We ran GGA-PBE on AgBa [#63] and found that its net spin moment is 0.00 Bohr magnetons per atom. When a sheet of InTe (two layers, parallel, Te over Te) is calculated with PBE+D3, the electron affinity is 3.98 eV. When MnSrSbAs [#44] is calculated with r²SCAN, the formation energy per atom is -0.88 eV atom⁻¹. When RhCaSi₂ [#11] is calculated with GGA-PBEsol, the calculated band gap is 0.00 eV. We ran r2SCAN+U+rVV10 on Ti₂CsBrCl₄ [#65] and found that its largest atom-resolved magnetic moment is 1.50 μB, its spontaneous magnetization is 0.00 T and its lowest energy among non-FM spin configurations, referenced to FM is -87.7 meV per magnetic atom. When Na3AlP2 [Ibam] is calculated with r2SCAN+rVV10 with independent particles and r2SCAN+rVV10's gap, where absorption reaches 1 per μm (remark: by direct transitions alone, 0.42 eV above the indirect gap), the E(α = 1 μm⁻¹) is 2.27 eV. When OsMnSr₂O₆ [#128] is calculated with r2SCAN+rVV10, the atomic volume is 12.0 Å³/atom. When KPtB [P-6m2] is calculated with r²SCAN, the principal plasma energy ratio ħω_p,mid/ħω_p,max is 1 and the red-green coordinate a* minus yellow-blue coordinate b* is 21.